Computed values

formula	space group	case	method	remark	result	experimental value
tetragonal Tl2CuCoF6	No. 139	-	r2SCAN+U	-	energy above the convex hull 18 meV/atom; density ρ 7.62 g/cm^3; formation energy E_f calculated with spin–orbit coupling (SOC) -2.009 eV/atom	-
monoclinic NaP4N7	No. 15	300 K	r2SCAN	-	intragranular κ_lat along the a axis (grain size 100 nm) 6.5 W/m-K; intragrain lattice thermal conductivity along b for a grain size of 100 nm 8.8 W/m-K; grain-interior phonon thermal conductivity parallel to c at 100 nm grain size 16 W/m-K	-
triclinic Sr8Bi6PaSbO24	No. 2	-	HSE06	-	density ρ 7.27 g/cm^3	-
TaMoSi2C4	P3m1	P3m1 order with 20% unlike pairs	PBEsol+DMFT	-	largest lasting magnetic moment of any d shell in the paramagnetic regime 0.231 Bohr magnetons; instantaneous d-shell moment (maximum over sites) 1.751 Bohr magnetons; quasiparticle mass enhancement 1.117	-
AlInN2(100) [wurtzite (11-20)] contacted by Cu(100)	-	-	r2SCAN+rVV10 with HSE06 band edges	this method failed a lab check: a barrier's change between two metals on one substrate	E_c − E_F at the interface 0.846 eV; E_F − E_v at the interface 1.67 eV	-
cubic GaN	-	(110) in-plane biaxial strain of +3%, no out-of-plane cell relaxation	optB88-vdW	-	computed band-gap energy 1.09 eV	unstrained GaN (zincblende, F-43m): band gap = 3.3 eV (low temperature)
triclinic C13H10ClNO3S	No. 2	-	r2SCAN+rVV10	-	energy above the convex hull 277 meV/atom; cohesive energy 5.07 eV/atom; density ρ 1.69 g/cm^3	-
cubic LiGdHgPb	No. 216	-	r2SCAN	-	magnetization M 0.00 μB/atom	-